DFT results

RuTa4S8 in P6_3/mmc, hexagonal; DFT-r2SCAN; shear modulus of elasticity: 78.5 GPa; tensile modulus: 190 GPa; negative ratio of transverse to axial strain: 0.21; theoretical density: 7.84 g/cm³; bulk modulus: 108 GPa; universal anisotropy index A^U: 0.10
NbMn4Al in F-43m, cubic; DFT-PBEsol; density of states within about 0.2 eV of the Fermi energy: 1.167 states/eV per atom; spin polarisation in the vicinity of the Fermi level: 30.19 %; polycrystalline shear modulus in the Voigt-Reuss-Hill approximation: 79.91 GPa; VRH Young's modulus: 215.0 GPa; second-order elastic constant C11: 322.4 GPa; second-order elastic constant C12: 186.5 GPa
RuOF3 in P212121; r2SCAN and HSE06; highest thickness-shear piezoelectric coupling K²: 0.6 %; thin-film piezo coefficient e31f (max.): 0.23 C/m²; highest piezoelectric harvester figure of merit: 0.4 GPa
PtI3 in C2/c, monoclinic, oxygen on the iodine site, 8f (0.14, 0.1, 0.12); DD-RSH-CAM; acceptor level (0/−) above Ev: 0.77 eV; acceptor level (0/−) below Ec: 0.20 eV
SiSn in P6_3mc, hexagonal, -0.5% biaxial strain parallel to (0001); DFT-r2SCAN; computed band-gap energy: 0.69 eV
rutile-type MgH2, absolute temperature 300 K; DFT-r2SCAN; lattice thermal conductivity along the a axis: 33 W/(m·K); lattice thermal conductivity along the b axis: 33 W/(m·K); LTC along the c-axis: 48 W/(m·K)
BiTeI in P2_1/m, monoclinic, fluorine on the tellurium site, in equilibrium with the host's decomposition products; r2SCAN+rVV10 with HSE06 band edges (remark: further charges may be stable); ΔEf(q = +1) with the Fermi energy at the VBM: 0.10 eV; ΔEf(q = -1) with the Fermi energy at the VBM: 2.40 eV
LiC2Se2 in C2/m, monoclinic; DD-PBE0; computed band-gap energy: 1.49 eV